Simulation summary

Cu12BaSi6 (#166)
functional: r2SCAN
σ_abs/V for a small spherical nanoparticle in water at λ = 400–700 nm: 17 μm²/μm³
σ_abs/V for a small spherical nanoparticle in water at λ = 700–1350 nm: 6.2 μm²/μm³

Cu6BaSi2 (#123)
functional: r2SCAN
σ_abs/V for a small spherical nanoparticle in water at λ = 400–700 nm: 28 μm²/μm³
σ_abs/V for a small spherical nanoparticle in water at λ = 700–1350 nm: 5.7 μm²/μm³

AgRh5Mg2B2 (#127)
functional: r2SCAN
σ_abs/V for a small spherical nanoparticle in water at λ = 400–700 nm: 18 μm²/μm³
σ_abs/V for a small spherical nanoparticle in water at λ = 700–1350 nm: 4.9 μm²/μm³

Pd8BBi2 (#12)
functional: r2SCAN
σ_abs/V for a small spherical nanoparticle in water at λ = 400–700 nm: 19 μm²/μm³
σ_abs/V for a small spherical nanoparticle in water at λ = 700–1350 nm: 4.9 μm²/μm³

Rh4RuV (#65)
functional: r2SCAN
σ_abs/V for a small spherical nanoparticle in water at λ = 400–700 nm: 6.1 μm²/μm³
σ_abs/V for a small spherical nanoparticle in water at λ = 700–1350 nm: 1.7 μm²/μm³

Ni5LaP2 (#71)
functional: r2SCAN
σ_abs/V for a small spherical nanoparticle in water at λ = 400–700 nm: 19 μm²/μm³
σ_abs/V for a small spherical nanoparticle in water at λ = 700–1350 nm: 6.3 μm²/μm³

Mg3ZnGa2 (Ibam)
functional: r2SCAN
σ_abs/V for a small spherical nanoparticle in water at λ = 400–700 nm: 6.6 μm²/μm³
σ_abs/V for a small spherical nanoparticle in water at λ = 700–1350 nm: 4.3 μm²/μm³

VNi2Rh (Pmmn)
functional: r2SCAN
σ_abs/V for a small spherical nanoparticle in water at λ = 400–700 nm: 6.3 μm²/μm³
σ_abs/V for a small spherical nanoparticle in water at λ = 700–1350 nm: 2.1 μm²/μm³

Rh12Y2Si7 (#147)
functional: r2SCAN
σ_abs/V for a small spherical nanoparticle in water at λ = 400–700 nm: 16 μm²/μm³
σ_abs/V for a small spherical nanoparticle in water at λ = 700–1350 nm: 4.1 μm²/μm³

Mg4PdSn2 (Cmmm)
functional: r2SCAN
σ_abs/V for a small spherical nanoparticle in water at λ = 400–700 nm: 14 μm²/μm³
σ_abs/V for a small spherical nanoparticle in water at λ = 700–1350 nm: 6.4 μm²/μm³

Zr2Ni6Zn (C2/m)
functional: r2SCAN
σ_abs/V for a small spherical nanoparticle in water at λ = 400–700 nm: 14 μm²/μm³
σ_abs/V for a small spherical nanoparticle in water at λ = 700–1350 nm: 3.7 μm²/μm³

Al8Ir2Ti (#71)
functional: r2SCAN
σ_abs/V for a small spherical nanoparticle in water at λ = 400–700 nm: 11 μm²/μm³
σ_abs/V for a small spherical nanoparticle in water at λ = 700–1350 nm: 4.6 μm²/μm³

Al5Ag7Sr (#44)
functional: r2SCAN
σ_abs/V for a small spherical nanoparticle in water at λ = 400–700 nm: 15 μm²/μm³
σ_abs/V for a small spherical nanoparticle in water at λ = 700–1350 nm: 3.7 μm²/μm³

PtIr9W2 (#123)
functional: r2SCAN
σ_abs/V for a small spherical nanoparticle in water at λ = 400–700 nm: 7.4 μm²/μm³
σ_abs/V for a small spherical nanoparticle in water at λ = 700–1350 nm: 2.5 μm²/μm³

Sn3RhLa3Ge2 (#189)
functional: r2SCAN
σ_abs/V for a small spherical nanoparticle in water at λ = 400–700 nm: 13 μm²/μm³
σ_abs/V for a small spherical nanoparticle in water at λ = 700–1350 nm: 5.4 μm²/μm³

Zn4Pt15Pd (#123)
functional: r2SCAN
σ_abs/V for a small spherical nanoparticle in water at λ = 400–700 nm: 14 μm²/μm³
σ_abs/V for a small spherical nanoparticle in water at λ = 700–1350 nm: 2.9 μm²/μm³

GaAuCu (#40)
functional: r2SCAN
σ_abs/V for a small spherical nanoparticle in water at λ = 400–700 nm: 16 μm²/μm³
σ_abs/V for a small spherical nanoparticle in water at λ = 700–1350 nm: 3.3 μm²/μm³

WFe2Ni (I-4m2)
functional: r2SCAN
σ_abs/V for a small spherical nanoparticle in water at λ = 400–700 nm: 7.7 μm²/μm³
σ_abs/V for a small spherical nanoparticle in water at λ = 700–1350 nm: 3.8 μm²/μm³

Mg8In2Sb (C2/m)
functional: r2SCAN
σ_abs/V for a small spherical nanoparticle in water at λ = 400–700 nm: 8.2 μm²/μm³
σ_abs/V for a small spherical nanoparticle in water at λ = 700–1350 nm: 2.2 μm²/μm³

ordered ScTe0.5S0.5 (#194)
functional: r2SCAN
σ_abs/V for a small spherical nanoparticle in water at λ = 400–700 nm: 26 μm²/μm³
σ_abs/V for a small spherical nanoparticle in water at λ = 700–1350 nm: 8.1 μm²/μm³

In3Rh (#62)
functional: r2SCAN
σ_abs/V for a small spherical nanoparticle in water at λ = 400–700 nm: 13 μm²/μm³
σ_abs/V for a small spherical nanoparticle in water at λ = 700–1350 nm: 5.3 μm²/μm³

Ca3ScGa4 (P4/mmm)
functional: r2SCAN
σ_abs/V for a small spherical nanoparticle in water at λ = 400–700 nm: 20 μm²/μm³
σ_abs/V for a small spherical nanoparticle in water at λ = 700–1350 nm: 6.4 μm²/μm³

Rh2CaB2 (#70)
functional: r2SCAN
σ_abs/V for a small spherical nanoparticle in water at λ = 400–700 nm: 15 μm²/μm³
σ_abs/V for a small spherical nanoparticle in water at λ = 700–1350 nm: 5.7 μm²/μm³

ZnNiBa (#62)
functional: r2SCAN
σ_abs/V for a small spherical nanoparticle in water at λ = 400–700 nm: 25 μm²/μm³
σ_abs/V for a small spherical nanoparticle in water at λ = 700–1350 nm: 6.8 μm²/μm³

InAg2Mg6 (#71)
functional: r2SCAN
σ_abs/V for a small spherical nanoparticle in water at λ = 400–700 nm: 8.3 μm²/μm³
σ_abs/V for a small spherical nanoparticle in water at λ = 700–1350 nm: 1.9 μm²/μm³

Hf3Y5N8 (#166)
functional: r2SCAN
σ_abs/V for a small spherical nanoparticle in water at λ = 400–700 nm: 30 μm²/μm³
σ_abs/V for a small spherical nanoparticle in water at λ = 700–1350 nm: 12 μm²/μm³

Sn2PSe (R-3m)
functional: r2SCAN
σ_abs/V for a small spherical nanoparticle in water at λ = 400–700 nm: 8.3 μm²/μm³
σ_abs/V for a small spherical nanoparticle in water at λ = 700–1350 nm: 5.5 μm²/μm³

AlZr8 (#139)
functional: r2SCAN
σ_abs/V for a small spherical nanoparticle in water at λ = 400–700 nm: 15 μm²/μm³
σ_abs/V for a small spherical nanoparticle in water at λ = 700–1350 nm: 4.1 μm²/μm³

Zn2AuCu (#139)
functional: r2SCAN
σ_abs/V for a small spherical nanoparticle in water at λ = 400–700 nm: 22 μm²/μm³
σ_abs/V for a small spherical nanoparticle in water at λ = 700–1350 nm: 1.0 μm²/μm³

ZrRh2Si (#63)
functional: r2SCAN
σ_abs/V for a small spherical nanoparticle in water at λ = 400–700 nm: 13 μm²/μm³
σ_abs/V for a small spherical nanoparticle in water at λ = 700–1350 nm: 4.2 μm²/μm³

Rb4AuBr7 (C2/m)
functional: r²SCAN+rVV10
σ_abs/V for a small spherical nanoparticle in water at λ = 400–700 nm: 13 μm²/μm³
σ_abs/V for a small spherical nanoparticle in water at λ = 700–1350 nm: 14 μm²/μm³

Zr2CN (#15)
functional: r2SCAN
σ_abs/V for a small spherical nanoparticle in water at λ = 400–700 nm: 24 μm²/μm³
σ_abs/V for a small spherical nanoparticle in water at λ = 700–1350 nm: 12 μm²/μm³